Formula; Space group; Theory; Result
MnNi7; Fm-3m, #225; r2SCAN; "dNN(Mn–Ni) 2.48 Å; shortest Ni–Ni distance 2.48 Å"
Ba3CuPu2O9; C2/m, #12; r2SCAN; "dNN(Cu–O) 1.99 Å; dNN(Pu–O) 2.03 Å; dNN(Ba–O) 2.77 Å"
SrPt(BO3)2; R-3, #148; r2SCAN; "dNN(B–O) 1.38 Å; dNN(Pt–O) 2.01 Å; dNN(Sr–O) 2.51 Å"
In(SeO3)F; P2_1/m, #11; r2SCAN; "dNN(Se–O) 1.68 Å; dNN(In–F) 2.10 Å"
C4H8CuN4O8; C2/c, #15; r2SCAN+rVV10; "dNN(O–H) 0.99 Å; dNN(C–H) 1.08 Å; dNN(O–N) 1.23 Å; dNN(C–N) 1.33 Å; dNN(Cu–N) 2.00 Å"
KOsOCl4; C2/m, #12; r2SCAN+rVV10; "dNN(Os–O) 1.87 Å; dNN(Os–Cl) 2.33 Å; dNN(K–Cl) 3.11 Å"
Hf2VFeAl2; Amm2, #38; r2SCAN; "shortest V–V distance 2.42 Å; dNN(V–Fe) 2.47 Å; dNN(Fe–Al) 2.50 Å; dNN(Hf–Al) 2.99 Å; dNN(Hf–V) 2.99 Å"
ZrMo4; I4/m, #87; r2SCAN; "shortest Mo–Mo distance 2.73 Å; dNN(Zr–Mo) 2.84 Å"